Calculated properties

We ran HSE on Ca₂Te₇O₁₆ in C2, No. 5 and found that its unit cell volume is 874.5 Å³, its number of formula units Z is 2 and its volume per atom is 17.49 Å³.

When VRuCoPt in Pmmm, No. 47 is calculated with SevenNet-l3i5 (machine-learned potential), the unit cell volume (4 atoms) is 53.17 Å³.